Calculated properties

r2SCAN run on (111) A15 Mo₃Ga surface finished: surface energy γ = 3.11 J/m²
r2SCAN run on (10-10) hexagonal Ir₂Si₃ surface in P6₃/mmc, #194 finished: surface energy γ = 1.43 J/m²